Simulation summary

r2SCAN+rVV10 predicts that Sc3SiB5 (space group R32, rhombohedral) has a crystallographic density Dx of 3.63 g cm⁻³, a decomposition energy (negative if stable) of 38 meV atom⁻¹, an E_coh per atom of 6.26 eV/atom and an electronic DOS g(EF) of 0.27 per eV per atom. r2SCAN predicts that intermetallic RhIn2 (space group Fm-3m, cubic) has a crystallographic density Dx of 8.747 g cm⁻³, a mean distance to the closest neighbouring atom of 2.737 Å, a lattice parameter a of 6.321 Å and a Rh-site bond length averaged over the 8 nearest neighbours of 2.737 Å. r2SCAN gives the cesium nickel boride CsNi2B2 (space group C2/m, monoclinic) a crystallographic density Dx of 4.91 g cm⁻³, a decomposition energy (negative if stable) of 17 meV atom⁻¹, an E_coh per atom of 4.65 eV/atom and an electronic DOS g(EF) of 0.29 per eV per atom. r2SCAN gives the titanium gallium carbide Ti4GaC2 (space group R-3m, rhombohedral) a crystallographic density Dx of 5.03 g cm⁻³, a decomposition energy (negative if stable) of 68 meV atom⁻¹, an E_coh per atom of 6.03 eV/atom and an electronic DOS g(EF) of 0.41 per eV per atom. r2SCAN+U predicts that the barium cobalt ruthenium oxide BaCo2RuO5 (space group Cm, monoclinic) has a crystallographic density Dx of 6.26 g cm⁻³, a decomposition energy (negative if stable) of 53 meV atom⁻¹ and an electronic DOS g(EF) of 0.13 per eV per atom. r2SCAN gives AlTaN2 (space group P63/mmc) a crystallographic density Dx of 10.41 g cm⁻³, a decomposition energy (negative if stable) of 114 meV atom⁻¹ and an E_coh per atom of 6.66 eV/atom. r2SCAN+rVV10 gives melt-quenched amorphous Si0.61Ca0.39O1.402N0.139 (remark: a learned potential made the glass) a dens. of 2.736 g cm⁻³, a modulus of elasticity of 78.279 GPa, a mean coordination of the cations of 4.797, an average bond length of 2.014 Å and an energy of formation from the elements of -2.973 eV/atom. r2SCAN predicts that ReW5KAsTe7 (space group Pm, monoclinic) has a crystallographic density Dx of 7.95 g cm⁻³, a decomposition energy (negative if stable) of 122 meV atom⁻¹, an E_coh per atom of 4.61 eV/atom and an electronic DOS g(EF) of 0.34 per eV per atom. r2SCAN+rVV10 predicts that the zirconium molybdenum nitride ZrMoN2 (space group Pnma, orthorhombic) has a crystallographic density Dx of 8.16 g cm⁻³, a decomposition energy (negative if stable) of -38 meV atom⁻¹, an E_coh per atom of 6.75 eV/atom and an electronic DOS g(EF) of 0.29 per eV per atom. r2SCAN predicts that the hafnium titanium nitride HfTi3N (space group Pmn21, orthorhombic) has a crystallographic density Dx of 7.18 g cm⁻³, a decomposition energy (negative if stable) of 53 meV atom⁻¹, an E_coh per atom of 5.88 eV/atom and an electronic DOS g(EF) of 0.59 per eV per atom. r2SCAN+rVV10 gives melt-quenched amorphous 59HfO2–13.9Ta2O5–20.5MgO–6.6Al2O3 (mol%) (remark: a learned potential made the glass) a mass density ρm of 7.80 g cm⁻³. r2SCAN predicts that intermetallic LuCo3 (space group R-3m, rhombohedral) has a crystallographic density Dx of 10.4 g cm⁻³. r2SCAN+rVV10 predicts that the scandium indium telluride Sc2InTe (space group P63/mmc, hexagonal) has a crystallographic density Dx of 5.48 g cm⁻³, a decomposition energy (negative if stable) of 152 meV atom⁻¹, an E_coh per atom of 4.21 eV/atom and an electronic DOS g(EF) of 0.67 per eV per atom. r2SCAN predicts that BaSBr (space group Immm) has a crystallographic density Dx of 3.88 g cm⁻³, a decomposition energy (negative if stable) of 17 meV atom⁻¹ and an E_coh per atom of 4.20 eV/atom. r2SCAN predicts that GaZnNi6Mn8Sb8 (space group F-43m, cubic) has a crystallographic density Dx of 7.22 g cm⁻³, a decomposition energy (negative if stable) of 77 meV atom⁻¹, an E_coh per atom of 3.53 eV/atom and an electronic DOS g(EF) of 0.19 per eV per atom. a learned potential predicts that amorphous Al63Si37 oxynitride with 20% N has a dens. of 2.801 g cm⁻³, a total atomic number density of 83.276 atoms/nm³ and an average cation CN of 4.215. r2SCAN gives the calcium hafnium oxide Ca4Hf4O11 (space group Pm, monoclinic) a crystallographic density Dx of 6.86 g cm⁻³, a decomposition energy (negative if stable) of 68 meV atom⁻¹ and an E_coh per atom of 6.89 eV/atom. r2SCAN gives the calcium copper arsenide CaCu4As2 (space group R-3m, rhombohedral) a crystallographic density Dx of 6.65 g cm⁻³, a decomposition energy (negative if stable) of 15 meV atom⁻¹, an E_coh per atom of 3.75 eV/atom and an electronic DOS g(EF) of 0.19 per eV per atom. r2SCAN predicts that InSiSe3 (space group R-3, rhombohedral) has a crystallographic density Dx of 4.81 g cm⁻³, a decomposition energy (negative if stable) of -32 meV atom⁻¹ and an E_coh per atom of 3.55 eV/atom. r2SCAN predicts that the magnesium chromium oxide Mg3CrO6 (space group R-3, rhombohedral) has a crystallographic density Dx of 3.63 g cm⁻³, a decomposition energy (negative if stable) of 211 meV atom⁻¹ and an E_coh per atom of 4.91 eV/atom. r2SCAN+rVV10 gives melt-quenched amorphous 93.6SiO2–6.4Al2O3 (mol%) (remark: a learned potential made the glass; the cells have voids) a mass density ρm of 2.31 g cm⁻³. r2SCAN gives intermetallic Rh2InGa (space group P4/mmm, tetragonal) a crystallographic density Dx of 10.81 g cm⁻³, a decomposition energy (negative if stable) of 9 meV atom⁻¹, an E_coh per atom of 4.65 eV/atom and an electronic DOS g(EF) of 0.30 per eV per atom. r2SCAN gives the barium magnesium tantalum nitride BaMgTaN3 (space group C2/c, monoclinic) (spin polarisation off) a crystallographic density Dx of 7.27 g cm⁻³ and an E_coh per atom of 5.67 eV/atom. r2SCAN+rVV10 gives melt-quenched amorphous Sb19Ge5Te76 (remark: a learned potential made the glass) a dens. of 5.803 g cm⁻³, a modulus of elasticity of 20.983 GPa, an average CN of 2.583, an average bond length of 2.861 Å and an energy of formation from the elements of 0.044 eV/atom.